First-principles data

| Compound | Symmetry | Case | Theory | Unrelaxed formation energy [eV] | Change of net moment [μB] |
|---|---|---|---|---|---|
| Zn<sub>4</sub>B<sub>6</sub>O<sub>12</sub>Se | I-43m, No. 217 | neutral Zn vacancy defect (VZn), Zn-rich limit | r²SCAN | 6.56 | 2 |